| Compound | Symmetry | Method | Calculated energy gap including spin-orbit interaction [eV] |
|---|---|---|---|
| monoclinic Pd₈Ge₂Te | C2/m | r2SCAN meta-GGA | 0.00 |